Calculated properties

formula, space group, theory, result
NaSmSe2, No. 166, PBEsol, volume of the unit cell (hexagonal axes) 312.2 Å³; number of atoms in the cell 12; volume per atom 26.01 Å³
Er3PdCu, No. 146, r2SCAN, "volume of the unit cell (hexagonal axes, 45 atoms) 1038 Å³; volume per atom 23.06 Å³"
LaPdSb2, No. 129, PBEsol, volume of the unit cell 198.6 Å³; number of atoms in the cell 8
Au2Ga2S3Se, No. 6, PBE, volume of the unit cell 155.5 Å³; number of formula units Z 1